Computed values

Calculations on cubic AuMn3N [Pm-3m] with r2SCAN meta-GGA yield a σ_abs/V for a small spherical nanoparticle in water at λ = 400–700 nm of 13 μm²/μm³ and a σ_abs/V for a small spherical nanoparticle in water at λ = 700–1350 nm of 5.5 μm²/μm³.
Calculations on monoclinic Pt2Rh3Ru4 [C2/m] with r2SCAN meta-GGA yield a σ_abs/V for a small spherical nanoparticle in water at λ = 400–700 nm of 5.9 μm²/μm³ and a σ_abs/V for a small spherical nanoparticle in water at λ = 700–1350 nm of 1.5 μm²/μm³.
With r2SCAN meta-GGA, we obtain for tetragonal Pt2PdMg [P4/mmm] a σ_abs/V for a small spherical nanoparticle in water at λ = 400–700 nm of 16 μm²/μm³ and a σ_abs/V for a small spherical nanoparticle in water at λ = 700–1350 nm of 3.9 μm²/μm³.
Calculations on tetragonal SnSr5Si2 [I4/mcm] with r2SCAN meta-GGA yield a σ_abs/V for a small spherical nanoparticle in water at λ = 400–700 nm of 15 μm²/μm³ and a σ_abs/V for a small spherical nanoparticle in water at λ = 700–1350 nm of 3.4 μm²/μm³.
With r2SCAN meta-GGA, we obtain for SrZn2GaSn [I4mm] a σ_abs/V for a small spherical nanoparticle in water at λ = 400–700 nm of 12 μm²/μm³ and a σ_abs/V for a small spherical nanoparticle in water at λ = 700–1350 nm of 6.7 μm²/μm³.
Calculations on orthorhombic GaZn2 [Pnma] with r2SCAN meta-GGA yield a σ_abs/V for a small spherical nanoparticle in water at λ = 400–700 nm of 5.8 μm²/μm³ and a σ_abs/V for a small spherical nanoparticle in water at λ = 700–1350 nm of 2.9 μm²/μm³.
With r2SCAN meta-GGA, we obtain for Ho4CoCd [F-43m] a σ_abs/V for a small spherical nanoparticle in water at λ = 400–700 nm of 15 μm²/μm³ and a σ_abs/V for a small spherical nanoparticle in water at λ = 700–1350 nm of 5.1 μm²/μm³.
Calculations on orthorhombic PtRuNb [Cmcm] with r2SCAN meta-GGA yield a σ_abs/V for a small spherical nanoparticle in water at λ = 400–700 nm of 8.7 μm²/μm³ and a σ_abs/V for a small spherical nanoparticle in water at λ = 700–1350 nm of 3.2 μm²/μm³.
With r2SCAN meta-GGA, we obtain for tetragonal AuPd3La2As4 [P-4m2] a σ_abs/V for a small spherical nanoparticle in water at λ = 400–700 nm of 16 μm²/μm³ and a σ_abs/V for a small spherical nanoparticle in water at λ = 700–1350 nm of 7.7 μm²/μm³.
Calculations on tetragonal In8Ba [I4/mmm] with r2SCAN meta-GGA yield a σ_abs/V for a small spherical nanoparticle in water at λ = 400–700 nm of 7.2 μm²/μm³ and a σ_abs/V for a small spherical nanoparticle in water at λ = 700–1350 nm of 2.0 μm²/μm³.
Calculations on Nb5Ru6Al [Immm] with r2SCAN meta-GGA yield a σ_abs/V for a small spherical nanoparticle in water at λ = 400–700 nm of 8.0 μm²/μm³ and a σ_abs/V for a small spherical nanoparticle in water at λ = 700–1350 nm of 3.8 μm²/μm³.
Calculations on tetragonal Al2RhFe [P4/mmm] with r2SCAN meta-GGA yield a σ_abs/V for a small spherical nanoparticle in water at λ = 400–700 nm of 22 μm²/μm³ and a σ_abs/V for a small spherical nanoparticle in water at λ = 700–1350 nm of 4.3 μm²/μm³.
Calculations on rhombohedral Ga2Zn17 [R-3m] with r2SCAN meta-GGA yield a σ_abs/V for a small spherical nanoparticle in water at λ = 400–700 nm of 4.8 μm²/μm³ and a σ_abs/V for a small spherical nanoparticle in water at λ = 700–1350 nm of 1.5 μm²/μm³.
With r2SCAN meta-GGA, we obtain for cubic AlPtTa6 [Pm-3] a σ_abs/V for a small spherical nanoparticle in water at λ = 400–700 nm of 12 μm²/μm³ and a σ_abs/V for a small spherical nanoparticle in water at λ = 700–1350 nm of 2.9 μm²/μm³.
With r2SCAN meta-GGA, we obtain for Pd2Hg5 [P4/mbm] a σ_abs/V for a small spherical nanoparticle in water at λ = 400–700 nm of 21 μm²/μm³ and a σ_abs/V for a small spherical nanoparticle in water at λ = 700–1350 nm of 4.6 μm²/μm³.
With r2SCAN meta-GGA, we obtain for orthorhombic GaNi3Ca4 [Pmm2] a σ_abs/V for a small spherical nanoparticle in water at λ = 400–700 nm of 22 μm²/μm³ and a σ_abs/V for a small spherical nanoparticle in water at λ = 700–1350 nm of 7.1 μm²/μm³.
Calculations on tetragonal CuIrSc2 [P4/mmm] with r2SCAN meta-GGA yield a σ_abs/V for a small spherical nanoparticle in water at λ = 400–700 nm of 23 μm²/μm³ and a σ_abs/V for a small spherical nanoparticle in water at λ = 700–1350 nm of 6.6 μm²/μm³.
Calculations on La6ZnSi2 [Immm] with r2SCAN meta-GGA yield a σ_abs/V for a small spherical nanoparticle in water at λ = 400–700 nm of 19 μm²/μm³ and a σ_abs/V for a small spherical nanoparticle in water at λ = 700–1350 nm of 4.9 μm²/μm³.
Calculations on orthorhombic Ni4Zr2ScGe2Si2 [Immm] with r2SCAN meta-GGA yield a σ_abs/V for a small spherical nanoparticle in water at λ = 400–700 nm of 12 μm²/μm³ and a σ_abs/V for a small spherical nanoparticle in water at λ = 700–1350 nm of 4.0 μm²/μm³.
With r2SCAN meta-GGA, we obtain for tetragonal Ti5S4 [I4/m] a σ_abs/V for a small spherical nanoparticle in water at λ = 400–700 nm of 23 μm²/μm³ and a σ_abs/V for a small spherical nanoparticle in water at λ = 700–1350 nm of 7.0 μm²/μm³.
With r2SCAN meta-GGA, we obtain for tetragonal Al8NiZr2 [P4/mmm] a σ_abs/V for a small spherical nanoparticle in water at λ = 400–700 nm of 14 μm²/μm³ and a σ_abs/V for a small spherical nanoparticle in water at λ = 700–1350 nm of 6.2 μm²/μm³.
Calculations on cubic PtNb6Ge [Pm-3] with r2SCAN meta-GGA yield a σ_abs/V for a small spherical nanoparticle in water at λ = 400–700 nm of 11 μm²/μm³ and a σ_abs/V for a small spherical nanoparticle in water at λ = 700–1350 nm of 2.8 μm²/μm³.
Calculations on hexagonal V5Si3N [P6_3/mcm] with r2SCAN meta-GGA yield a σ_abs/V for a small spherical nanoparticle in water at λ = 400–700 nm of 15 μm²/μm³ and a σ_abs/V for a small spherical nanoparticle in water at λ = 700–1350 nm of 5.4 μm²/μm³.
Calculations on tetragonal Ru5Sc2GeSi2 [P4/mbm] with r2SCAN meta-GGA yield a σ_abs/V for a small spherical nanoparticle in water at λ = 400–700 nm of 8.9 μm²/μm³ and a σ_abs/V for a small spherical nanoparticle in water at λ = 700–1350 nm of 5.7 μm²/μm³.